First-principles data

With PBEsol, we obtain for In5Ga2N7 (I-4m2) a formation energy from the elements of -0.12 eV/atom.
With r²SCAN, we obtain for Cs3RbCu2F9 (P-3m1) a formation energy from the elements of -2.46 eV/atom.
Calculations on a chemically disordered alloy of Sn0.619Cr0.381Se2 (P-3m1) with r²SCAN+rVV10 yield a formation energy from the elements of -0.49 eV/atom.
With r²SCAN, we obtain for La2Ir4AgGe3 (P-4m2) a formation energy from the elements of -0.69 eV/atom.
Calculations on Cu3GaO3 (Immm) with r²SCAN yield a formation energy from the elements of -0.88 eV/atom.
With r²SCAN, we obtain for Hf2ZrPd4P4 (Pm) a formation energy from the elements of -1.02 eV/atom.
Calculations on HfNiSn (hafnium nickel stannide) (P63/mmc) with LDA (remark: doubtful: it includes the strain energy of another functional's geometry) yield a formation energy from the elements of -0.47 eV/atom.
Calculations on Y3Ru2Zn (P4/mmm) with SCAN (remark: doubtful: it includes the strain energy of another functional's geometry) yield a formation energy from the elements of -0.41 eV/atom.
Calculations on KCoTc2O8 (P-3) with r²SCAN+U yield a formation energy from the elements of -1.67 eV/atom.
With r²SCAN, we obtain for BaSnCl4 (P4/mmm) a formation energy from the elements of -1.98 eV/atom.
Calculations on Cu4Ni (I4/m) with LDA (remark: doubtful: it includes the strain energy of another functional's geometry) yield a formation energy from the elements of 0.03 eV/atom.
Calculations on SbAsSe3 (P21/c) with r²SCAN+rVV10 yield a formation energy from the elements of -0.19 eV/atom.
With r²SCAN+rVV10, we obtain for Al3NbO6 (P63/mmc) a formation energy from the elements of -3.12 eV/atom.
Calculations on BaNbF6 (P-1) with r²SCAN yield a formation energy from the elements of -3.67 eV/atom.
Calculations on BiMoN3 (Pmc21) with r²SCAN+SOC yield a formation energy from the elements of 0.19 eV/atom.
Calculations on ScTe2 (P-3m1) with r²SCAN+rVV10 yield a formation energy from the elements of -1.04 eV/atom.